formula  space group  method  result
Ca2Au3  Cmcm, no. 63  r2SCAN  Ca 3d projected DOS at the Fermi level (states/eV per Ca atom) 0.32; Au 5d projected DOS at the Fermi level (states/eV per Au atom) 0.042
FrZn2F6  P-31m  r2SCAN  Zn 3d projected DOS at the Fermi level (states/eV per Zn atom) 0.63; F 2p projected DOS at the Fermi level (states/eV per F atom) 0.50
La4Cu2N  C2/m  r2SCAN  La 5d projected DOS at the Fermi level (states/eV per La atom) 0.80; La 4f projected DOS at the Fermi level (states/eV per La atom) 0.076; Cu 3d projected DOS at the Fermi level (states/eV per Cu atom) 0.065; N 2p projected DOS at the Fermi level (states/eV per N atom) 0.11
Y3Ru2  P6_3/m, no. 176  r2SCAN  Y 4d projected DOS at the Fermi level (states/eV per Y atom) 0.50; Ru 4d projected DOS at the Fermi level (states/eV per Ru atom) 0.47
Ir3Sn7  Im-3m  r2SCAN  Ir 5d projected DOS at the Fermi level (states/eV per Ir atom) 0.057; Sn 5s projected DOS at the Fermi level (states/eV per Sn atom) 0.018; Sn 5p projected DOS at the Fermi level (states/eV per Sn atom) 0.077
ZrIrZn  Cmcm  r2SCAN  Zr 4d projected DOS at the Fermi level (states/eV per Zr atom) 0.49; Ir 5d projected DOS at the Fermi level (states/eV per Ir atom) 0.20; Zn 3d projected DOS at the Fermi level (states/eV per Zn atom) 0.009
β-PaH3  -  r2SCAN  Pa 6d projected DOS at the Fermi level (states/eV per Pa atom) 0.54; Pa 5f projected DOS at the Fermi level (states/eV per Pa atom) 2.48; H 1s projected DOS at the Fermi level (states/eV per H atom) 0.013
La3Y2Au3  Immm  r2SCAN  La 5d projected DOS at the Fermi level (states/eV per La atom) 1.04; La 4f projected DOS at the Fermi level (states/eV per La atom) 0.12; Y 4d projected DOS at the Fermi level (states/eV per Y atom) 1.00; Au 5d projected DOS at the Fermi level (states/eV per Au atom) 0.089